DFT results

compound & symmetry & case & method & remark & result \\
\hline
MnHfBr6 & P-31c, no. 163 & - & r²SCAN+U+rVV10 & - & C_V at 50 K 95.2 J/(mol K); C_V at 100 K 154.4 J/(mol K); C_V at 200 K 185.6 J/(mol K); C_V at 298 K 192.8 J/(mol K); C_V at 600 K 197.6 J/(mol K); C_V at 1000 K 199.2 J/(mol K) \\
TbPdAl & Pnma & - & r2SCAN meta-GGA & - & E above hull 0.0 meV per atom; N(E_F) 0.43 per eV per atom; bare Sommerfeld coefficient 3.06 mJ/(mol K²); crystallographic density D_x 8.16 g/cc \\
ScPtSi & Pnma, no. 62 & - & r2SCAN meta-GGA & - & mass-specific heat capacity at room temperature 0.261 kJ/(kg K); electronic heat capacity 0.9 J/(mol K) \\
Li15Pd4 & I-43d & - & r2SCAN meta-GGA & - & E above hull 0.0 meV per atom; cohesion energy 2.34 eV/atom; N(E_F) 0.28 per eV per atom; bare Sommerfeld coefficient 12.3 mJ/(mol K²); crystallographic density D_x 2.95 g/cc \\
Ca2Cd15Al2Si6O32 & P-1, no. 2 & - & r²SCAN, harmonic, at constant volume & - & lattice specific heat at 298 K in the harmonic approximation (r2SCAN) 1066 J/(mol K) \\
MoV & Pm-3m & - & PBEsol+DMFT & - & linear specific heat coefficient γ 3.450 mJ/(mol K²) \\
amorphous 71.3ZnO-9.8Ga2O3-13.8SiO2-5.2In2O3 (mol%) & - & - & r²SCAN+rVV10 & a learned potential made the glass & vibrational entropy at room temperature 2.56 k_B per atom; zero-point energy 67.6 meV per atom \\
HfTaNb & P4/nmm & - & PBEsol+DMFT & - & linear specific heat coefficient γ 12.879 mJ/(mol K²) \\
NiZn2 & Cmmm & - & r²SCAN, quasi-harmonic to first order, at constant pressure, with the electrons' part, if any & - & constant-pressure heat capacity C_p at room temperature computed with the r2SCAN functional 74.1 J/(mol K) \\
BaMg2Pd3 & P6/mmm, no. 191 & - & r2SCAN meta-GGA & - & E above hull 86 meV per atom; cohesion energy 3.55 eV/atom; N(E_F) 0.33 per eV per atom; bare Sommerfeld coefficient 4.62 mJ/(mol K²); crystallographic density D_x 6.74 g/cc \\
Co5Ir & P-62m, no. 189 & - & r2SCAN meta-GGA & - & cohesion energy 5.11 eV/atom; N(E_F) 0.74 per eV per atom; bare Sommerfeld coefficient 10.50 mJ/(mol K²); crystallographic density D_x 11.81 g/cc; formation energy E_f calculated with spin–orbit coupling (SOC) 0.015 eV/atom \\
TiNbAu(001) slab & P4/nmm, no. 129 & 9.2 Å thick film & PBEsol+DMFT & - & linear specific heat coefficient γ 11.043 mJ/(mol K²) \\
FePd2Al3 & P-3m1, no. 164 & - & PBEsol+DMFT & not the ground state & linear specific heat coefficient γ 25.884 mJ/(mol K²) \\
LaY2Rh & Pnma & - & r2SCAN meta-GGA & - & E above hull 0.0 meV per atom; cohesion energy 4.91 eV/atom; N(E_F) 0.86 per eV per atom; bare Sommerfeld coefficient 8.12 mJ/(mol K²); crystallographic density D_x 6.05 g/cc \\
MgPd9Zn2 & P4/mmm, no. 123 & - & r2SCAN meta-GGA & - & E above hull 44 meV per atom; cohesion energy 3.83 eV/atom; N(E_F) 0.95 per eV per atom; bare Sommerfeld coefficient 26.9 mJ/(mol K²); crystallographic density D_x 10.45 g/cc \\
VCo3Zn2 & Cmmm, no. 65 & - & r2SCAN meta-GGA & - & E above hull 34 meV per atom; cohesion energy 3.72 eV/atom; N(E_F) 0.36 per eV per atom; bare Sommerfeld coefficient 5.04 mJ/(mol K²); crystallographic density D_x 8.49 g/cc \\